First-principles data

Crystal & Space group & Method & Result \\
\hline
Ga$_{4}$PAs$_{2}$Sb & Pm, No. 6 & DFT (r2SCAN) & unit-cell volume 188.5 Å³; number of formula units Z 1; volume per atom 23.56 Å³ \\
La$_{2}$CrO$_{2}$Br$_{4}$ & P2$_{1}$/m, No. 11 & r2SCAN+U & unit-cell volume 474.3 Å³; number of formula units Z 2 \\
In$_{2}$GaAlSb$_{4}$ & P$\bar{4}$m2, No. 115 & DFT (PBE) & unit-cell volume 265.8 Å³; number of formula units Z 1 \\
CsCl-type LaCd & - & SCAN & unit-cell volume 59.82 Å³; number of atoms in the cell 2 \\
Mn$_{3}$Ni & P6$_{3}$/mmc, No. 194 & DFT (PBEsol) & unit-cell volume (8 atoms) 81.92 Å³; volume per atom 10.24 Å³ \\
InSb & P-6m2 & DFT (PBE) & unit-cell volume 54.68 Å³; number of formula units Z 1 \\
LiCa$_{2}$SbO & P4/mmm, No. 123 & DFT (LDA) & unit-cell volume (Z = 1) 93.30 Å³ \\
Sc$_{2}$YAl$_{3}$N$_{6}$ & P3m1, No. 156 & DFT (r2SCAN) & unit-cell volume (12 atoms) 124.0 Å³ \\
V$_{3}$Se$_{5}$ & C2/m, No. 12 & r2SCAN+rVV10 & unit-cell volume 2573 Å³; number of atoms in the cell 128; volume per atom 20.10 Å³ \\
LiMgH$_{3}$ & Pmma, No. 51 & DFT (r2SCAN) & unit-cell volume 97.50 Å³; number of atoms in the cell 10 \\
Tl2MgF4 & I4/mmm & HSEsol & unit-cell volume (Z = 2) 225.1 Å³; volume per atom 16.08 Å³ \\
TaNb$_{2}$Co$_{2}$Mo & Cmmm, No. 65 & SG4 & unit-cell volume 175.2 Å³; number of formula units Z 2 \\
AuIn & P6$_{3}$/mmc, No. 194 & r2SCAN+D3(BJ)-ATM & unit-cell volume (4 atoms) 88.30 Å³; volume per atom 22.07 Å³ \\
MgCu$_{5}$Cd$_{4}$ & P4/m, No. 83 & DFT (r2SCAN) & unit-cell volume 155.4 Å³; number of formula units Z 1; volume per atom 15.54 Å³ \\
LaLuSi$_{2}$O$_{7}$ & C2, No. 5 & PET-OMAD-S+D3(BJ) (machine-learned potential) & unit-cell volume 297.1 Å³; number of formula units Z 2; volume per atom 13.50 Å³ \\
Sc$_{2}$PSe & Pmmn, No. 59 & DFT (r2SCAN) & unit-cell volume 156.9 Å³; number of atoms in the cell 8 \\
YInGeMoS8 & I-4m2 & DFT (PBEsol) & unit-cell volume 573.1 Å³; number of formula units Z 2 \\
BaCo$_{2}$C$_{2}$ & P4/mbm, No. 127 & DFT (r2SCAN) & unit-cell volume 174.7 Å³; number of formula units Z 2 \\
C4Cl3CoO4Pb & R3 & PET-OMat-S+D3(BJ) (machine-learned potential) & unit-cell volume (hexagonal axes) 810.8 Å³; number of atoms in the cell 39 \\
CdGeTeO6 & P312 & r2SCAN+rVV10 & unit-cell volume 106.4 Å³; number of atoms in the cell 9; volume per atom 11.82 Å³ \\
Ga$_{2}$AlPAs$_{2}$ & C2, No. 5 & DFT (PBEsol) & unit-cell volume 524.8 Å³; number of atoms in the cell 24 \\
CsRbAuI & F-43m & DFT (PBEsol) & unit-cell volume 635.9 Å³; number of atoms in the cell 16 \\
Ca2Pd3Ga4Sn & P-4m2 & DFT (r2SCAN) & unit-cell volume (10 atoms) 197.1 Å³ \\
Ba$_{5}$Rh$_{2}$O$_{9}$ & P321, No. 150 & DFT (r2SCAN) & unit-cell volume 788.2 Å³; number of formula units Z 3 \\